PBE run on Ni2Mo3O8 in P63mc finished: ΔHf = -1.53 eV/atom
r2SCAN+rVV10 with independent particles and HSE06's gap, where absorption reaches 1 per μm run on CdLu₂S₄ thiospinel, gap: HSE06, wavelength: 400, thickness: 500 (remark: 0.32 eV above the gap) finished: threshold energy hν for an absorption coefficient of 1 per micron = 2.44 eV
r2SCAN with hybrid band edges run on Si₀.₉Ba₀.₁O₁.₉/4H-SiC interface (remark: a learned potential made the glass) finished: hole tunneling barrier = 2.384 eV
PET-OMat-S (machine-learned potential) run on Mn₅Ta₄Y in P4/mmm finished: shear modulus (VRH average) = 74.52 GPa, Hill-averaged Young's modulus = 194.8 GPa, stiffness matrix element C11 = 338.4 GPa, stiffness matrix element C12 = 106.1 GPa, stiffness matrix element C13 = 90.41 GPa, stiffness matrix element C33 = 273.1 GPa
r2SCAN run on AgAlCl₆Mg in P3̄1c finished: average QTAIM charge of Ag = 0.68 e, average QTAIM charge of Mg = 1.74 e, average QTAIM charge of Al = 2.47 e, average QTAIM charge of Cl = -0.81 e
r2SCAN run on GePd₆Y₂ in P3̄m1 finished: Vzz at the Ge nucleus = -8.47 ×10²¹ V/m², electric field gradient asymmetry η at the germanium nucleus = 0.00, magnitude of e²qQ/h at the Ge site = 40.2 MHz, highest Ge NQR frequency = 6.69 MHz
HSE06 + spin-orbit coupling run on HO₃PTl in P2₁/c, holes in the valence band finished: (PF/τ)_max (300 K) = 9.7 ×10¹⁰ W/(m K² s), (PF/τ)_max (600 K) = 22 ×10¹⁰ W/(m K² s), (PF/τ)_max (900 K) = 31 ×10¹⁰ W/(m K² s)
vdW-DF2 run on C15 Fe₂Y in Fd3̄m finished: magnetization M = 1.09 Bohr magnetons per atom [experiment: saturation moment per atom = 0.967 μB (0 K)]
HSE06 run on (010)-oriented AgF₆NiZn surface in C2/c, outermost layer Zn, subsurface 2 F and NiF₂, from the bulk band edges finished: surface ionization energy = 7.92 eV
r2SCAN run on Ta3NbV4O20 in Pm finished: ΔE(VB1–VB2) = 0.01 eV
HSE12+SOC run on BiNY₂ in P4/nmm finished: density of electronic states g(E) within roughly 0.2 eV on either side of the Fermi level = 0.024 states/eV per atom
r2SCAN+U run on FeGaTeO6 in P-31c finished: per-axis rms displacement of Fe atoms from equilibrium at 0 K = 0.039 angstrom, per-axis rms displacement of Ga atoms from equilibrium at 0 K = 0.036 angstrom, per-axis rms displacement of Te atoms from equilibrium at 0 K = 0.027 angstrom, per-axis rms displacement of O atoms from equilibrium at 0 K = 0.051 angstrom
r2SCAN run on Na₂O₃Ti in C2/c finished: Vzz at the Na nucleus = 1.02 ×10²¹ V/m², electric field gradient asymmetry η at the sodium nucleus = 0.83, magnitude of e²qQ/h at the Na site = 2.58 MHz, highest Na NQR frequency = 1.43 MHz, Vzz at the Ti nucleus = 3.00 ×10²¹ V/m², electric field gradient asymmetry η at the titanium nucleus = 0.06
r2SCAN run on O₈P₂SrTh in C2 finished: average QTAIM charge of Sr = 1.72 e, average QTAIM charge of Th = 2.93 e, average QTAIM charge of P = 3.86 e, average QTAIM charge of O = -1.55 e
RPA@r2SCAN run on In₂Rh in P4/mmm finished: ΔHf = -0.36 eV/atom
r2SCAN run on LaPd₄Sr₃ in P4/mmm finished: (ρλ)_max (worst transport axis) = 27.7 ×10⁻¹⁶ Ω m²